Computed values

[r2SCAN+D3(BJ)-ATM] KCd2InTe3Se (space group Cm): unit cell volume = 552.0 Å³, number of formula units Z = 2, volume per atom = 34.50 Å³